monoclinic Lu2O2(O2) [#12], (001) surface, terminated by O over Lu, from the bulk band edges | HSE06 hybrid DFT | surface ionization energy 6.7 eV
orthorhombic Ca2CdAsSb [#36], (100) surface, 8.8 Å film | TASK | surface ionization energy 3.5 eV
cubic magnesium chromium oxide (MgCr2O4) [#227], (110) surface, terminated by half a layer of O over half a layer of Cr, half a layer of O and MgCrO2, from the bulk band edges | r2SCAN+U | surface ionization energy 5.9 eV
triclinic barium titanium nitride (Ba5Ti2N6) [#2], (001) surface, terminated by Ba over Ba and BaN, from the bulk band edges | r2SCAN meta-GGA (remark: The ionisation energy lies outside the usual range, so it may be wrong) | surface ionization energy 1.3 eV
post-perovskite MgGeO3 [#63], (001) surface, terminated by MgO over O, from the bulk band edges | HSE06 hybrid DFT | surface ionization energy 7.6 eV
monoclinic strontium yttrium aluminum oxide (Sr6Y2Al4O15) [#5], (001) surface, terminated by Sr over O, from the bulk band edges | r2SCAN meta-GGA | surface ionization energy 4.8 eV
cubic aluminum chromium selenide (AlCr5Se8) [#216], (311) surface, terminated by Cr (out of 3 Cr) over 2 Se (out of 3 Se) and Cr, from the bulk band edges | HSE06 hybrid DFT | surface ionization energy 4.7 eV
monoclinic Cd2HgSe2Te [#8], (010) surface, 11.0 Å film | HSE06 hybrid DFT | surface ionization energy 5.9 eV